Simulation summary

[r²SCAN+rVV10] NaInGe2Cl6 (No. 15): electrons per atom (filled shells, Cl 3p) = 5.4, band centre from the valence band top (filled shells, Cl 3p) = -2.61 eV
[r2SCAN meta-GGA] LaAuInGa2 (No. 44): electrons per atom (filled shells, Ga 4p) = 2.2, band centre from the Fermi level (filled shells, Ga 4p) = -3.18 eV
[r2SCAN meta-GGA] Pt3Sb2S2 (No. 199): electrons per atom (filled shells, Pt 5d) = 8.8, band centre from the Fermi level (filled shells, Pt 5d) = -3.77 eV, electrons per atom (filled shells, Sb 5s) = 1.8, band centre from the Fermi level (filled shells, Sb 5s) = -9.59 eV, electrons per atom (filled shells, Sb 5p) = 3.0, band centre from the Fermi level (filled shells, Sb 5p) = -4.06 eV
[r²SCAN+rVV10] InTi5Te8 (No. 12): electrons per atom (filled shells, In 5s) = 1.9, band centre from the Fermi level (filled shells, In 5s) = -4.43 eV, electrons per atom (filled shells, In 5p) = 1.0, electrons per atom (filled shells, Ti 3d) = 2.9, band centre from the Fermi level (filled shells, Ti 3d) = -2.12 eV, electrons per atom (filled shells, Te 5s) = 1.8